Computed values

## orthorhombic Cs3IO5 (Cmcm), oxygen vacancy, site 8g at 0.19 0.75 0.25
DD-RSH-CAM results
remark: further charges may be stable
transition level above valence band (+2/+1): 2.26 eV
transition level below conduction band (+2/+1): 4.31 eV
transition level above valence band (+1/0): 3.44 eV
transition level below conduction band (+1/0): 3.13 eV

## corundum-type Mg4Ta2O9 (P-3c1), Ta on Mg's site, site 4d at 1/3 2/3 0.31
r2SCAN with HSE06 band edges results
transition level above valence band (0/-1): 5.09 eV
transition level below conduction band (0/-1): 0.86 eV
transition level above valence band (-1/-2): 5.76 eV

## tetragonal BaZnAsF (P4/nmm), oxygen substitutional on fluorine
r2SCAN with HSE06 band edges results
transition level above valence band (0/-1): 0.04 eV
transition level below conduction band (0/-1): 0.97 eV

## trigonal SrMg2As2 (P-3m1), native magnesium interstitial
r2SCAN+rVV10 with HSE06 band edges results
remark: further charges may be stable
transition level above valence band (+2/+1): 1.39 eV
transition level below conduction band (+2/+1): 0.56 eV
transition level above valence band (+1/0): 1.67 eV
transition level below conduction band (+1/0): 0.28 eV

## Ag2CdSnS4 (Pc), N on S's site, site 2a at 0.86 0.18 0.5
r2SCAN+rVV10 with HSE06 band edges results
transition level above valence band (0/-1): 0.86 eV
transition level below conduction band (0/-1): 0.72 eV

## monoclinic C7H6Cl2N4 (P2_1/c), hydrogen vacancy, site 4e at 0.23 0.15 0.2
DFT-HSE06 results
transition level above valence band (+1/0): 0.45 eV
transition level below conduction band (+1/0): 3.20 eV
transition level above valence band (0/-1): 3.47 eV
transition level below conduction band (0/-1): 0.18 eV

## hexagonal antiperovskite Ba3SbN (P63/mmc), N vacancy
DFT-HSE06 results
remark: further charges may be stable
transition level above valence band (+3/+2): 0.26 eV
transition level below conduction band (+3/+2): 1.18 eV
transition level above valence band (+2/+1): 1.09 eV
transition level below conduction band (+2/+1): 0.34 eV
transition level above valence band (+1/0): 1.43 eV
transition level below conduction band (+1/0): 0.00 eV

## hexagonal diamond Si (P63/mmc), interstitial H
DFT-HSE06 results
transition level above valence band (+1/-1): 0.49 eV
transition level below conduction band (+1/-1): 0.49 eV